Simulation summary

CrB-type NiB
functional: HSE
unit cell volume: 62.64 Å³
number of atoms in the cell: 8

KNa2Au3SbP [R3m]
functional: HSE
unit cell volume (hexagonal axes, 24 atoms): 610.6 Å³

SiPNCl6 [C2/m]
functional: r2SCAN+D4
unit cell volume (36 atoms): 920.9 Å³

Ti5Al3N8 [C2/m]
functional: GGA-PBEsol
unit cell volume: 287.1 Å³
number of atoms in the cell: 32
volume per atom: 8.973 Å³

In5BP6 [Cm]
functional: GGA-PBEsol
unit cell volume: 538.6 Å³
number of formula units Z: 2
volume per atom: 22.44 Å³

MgB [Fmmm]
functional: r²SCAN
unit cell volume: 203.0 Å³
number of atoms in the cell: 16

BiInO3 [Pna21]
functional: r2SCAN+rVV10
unit cell volume: 278.6 Å³
number of formula units Z: 4

TiCrIr2B2 [P-62m]
functional: r²SCAN
unit cell volume: 203.2 Å³
number of atoms in the cell: 18